Computed values

Q: What does r²SCAN with independent particles and HSE06's gap, at long wavelengths give for triclinic C26H22O2N6S16 (P-1) (gap: HSE06, wavelength: 589, thickness: 500)?
A: The long-wavelength refractive index (IPA) is 1.95 and the IPA birefringence Δn(0) in the static limit is 0.508.